Simulation summary

HgGa4As4S (space group R3m) by G₀W₀@r2SCAN => electrons' onset of fast impact ionisation by G0W0 5.92 eV, calculated band gap by G0W0, as the ionisation rates use it 1.19 eV, holes' onset of fast impact ionisation by G0W0 4.7 eV, lifetime of electrons 15 eV above the conduction bottom by G0W0 0.57 fs